Computed values

1. Si3C in Imm2: LDA cell volume (16 atoms) 230.1 Å³, volume per atom 14.38 Å³
2. MoN2 in P-6m2: MACE-MPA-0+D3(BJ) (machine-learned potential) unit cell volume 27.79 Å³, number of atoms in the cell 3
3. CaH4S2Br2 in C2/m, no. 12: HSE06 volume of the unit cell 423.4 Å³, number of atoms in the cell 18, volume per atom 23.52 Å³
4. sodium yttrium chloride in R-3, no. 148: r2SCAN+rVV10 cell volume V (hexagonal axes) 777.3 Å³, number of formula units Z 3, volume per atom 25.91 Å³
5. WMoGeSi3 in Cm, no. 8: PBEsol volume of the unit cell 164.6 Å³, number of atoms in the cell 12
6. In3GaS4 in R3m, no. 160: r2SCAN+rVV10 unit-cell volume (hexagonal axes) 1205 Å³, number of formula units Z 6
7. Ba4CuNiTi2O12 in C2/m, no. 12: r²SCAN unit cell volume (Z = 2) 522.4 Å³
8. NbAu in P4/nmm, no. 129: MACE-MPA-0 (machine-learned potential) cell volume (Z = 2) 71.61 Å³
9. alpha-boron: r²SCAN cell volume V (hexagonal axes) 260.1 Å³, number of atoms in the cell 36
10. SrMoPO2 in P4/mmm, no. 123: MS-B86bl volume of the unit cell (Z = 1) 79.65 Å³, volume per atom 15.93 Å³
11. Nb9Ge2Sb in P-3c1, no. 165: r²SCAN conventional cell volume (Z = 2) 420.7 Å³
12. ZrAs2 in Pnma: r²SCAN unit-cell volume 230.5 Å³, number of formula units Z 4
13. CaHf6TiCo6PtSb7As in R3m, no. 160: r²SCAN cell volume (hexagonal axes) 1332 Å³, number of formula units Z 3, volume per atom 19.31 Å³
14. Pd3AlPb2I2 in Imm2, no. 44: rev-vdW-DF2 unit-cell volume (Z = 2) 422.0 Å³
15. SrCd in Pm-3m, no. 221: vdW-DF-cx cell volume V (Z = 1) 62.07 Å³
16. zircon-type LuPO4 in I41/amd: PET-OMAD-S (machine-learned potential) conventional cell volume (24 atoms) 281.0 Å³
17. Fr5KH6 in C2/m, no. 12: r2SCAN+rVV10 cell volume (24 atoms) 743.5 Å³
18. Na2Ti12O25 in P1: r2SCAN+U unit-cell volume (Z = 2) 971.1 Å³
19. TiNbC in R3m, no. 160: SOGGA cell volume (hexagonal axes, Z = 3) 119.3 Å³, volume per atom 13.25 Å³
20. Al4SbPAs2 in Pm, no. 6: GFN1-xTB (tight binding) conventional cell volume (8 atoms) 178.4 Å³
21. NaLu2HF6 in I-4: HSE06 conventional cell volume 1219 Å³, number of atoms in the cell 100, volume per atom 12.19 Å³
22. palladium silicide in I4/mmm, no. 139: r²SCAN unit cell volume 91.89 Å³, number of atoms in the cell 6
23. Zn3InAlO6 in R3m, no. 160: PBEsol conventional cell volume (hexagonal axes) 393.0 Å³, number of formula units Z 3
24. BaHfN2 in P4/nmm, no. 129: PBEsol conventional cell volume (Z = 2) 140.1 Å³, volume per atom 17.51 Å³